Simulation summary

With r2SCAN, we obtain for In (space group No. 64) a unit-cell volume of 231.0 Å³ and a number of atoms in the cell of 8.